Simulation summary

| crystal | symmetry | system | method | mean isomer shift against CaSnO3 or SnO2 [mm/s] |
|---|---|---|---|---|
| C3Mo2Nb4Sn3 | C2/c | 119Sn Mössbauer effect | r²SCAN | 1.94 |
| Nb12AlSn3 | Pmmm | 119Sn Mössbauer spectrum | r²SCAN | 1.41 |
| GePt2SnZr2 | Pm | 119Sn Mössbauer effect | r²SCAN | 1.49 |
| Sr3Rh4Sn13 | Pm-3n | 119Sn Mössbauer spectrum | r²SCAN | 2.24 |
| Ca3Pd2Sn3 | C2/m | 119Sn Mössbauer spectrum | r²SCAN | 2.03 |
| Fe2SnY6 | Immm | 119Sn Mössbauer effect | r²SCAN | 1.77 |
| Ba3Ni2Sn7 | Cmmm | 119Sn Mössbauer spectrum | r²SCAN | 2.26 |
| AgGa4Sn3Sr2 | P-4m2 | 119Sn Mössbauer effect | r²SCAN | 2.01 |
| AgSn2Sr | Cmcm | 119Sn Mössbauer effect | r²SCAN | 2.05 |
| AgLaPdSn2 | P4/nmm | 119Sn Mössbauer effect | r²SCAN | 1.79 |
| Co6Sn23Y7 | P-3m1 | 119Sn Mössbauer effect | r²SCAN | 2.13 |
| Ni4Sn3Y2Zn | P-4m2 | 119Sn Mössbauer effect | r²SCAN | 1.62 |